Simulation summary

formula, symmetry, system, functional, remark, result
MgCdZn2O4, "I-42m, No. 121", -, r2SCAN, signs depend on the cell's orientation, second-order non-linear optical coefficient d14 -13.2 pm/V
LaPuNI2Br, "C2/m, No. 12", -, r²SCAN+rVV10 shifted to the HSE06 gap, -, refractive index n (λ → ∞) 2.27; high-frequency dielectric constant ε_∞ 5.15; index of refraction at 589 nm 2.39; birefringence in the long-wavelength limit 0.108; Δn(589 nm) 0.286; photon energy hν at the 1 per micron onset of direct absorption 2.03 eV
La3Mg3Ga8, "Immm, No. 71", -, r2SCAN, -, bulk modulus K 66 GPa
Bi4As2Se3, P-3m1, -3% uniaxial strain along [1-100], HSE06+D3, -, mean transverse strain ε_trans 0.935 %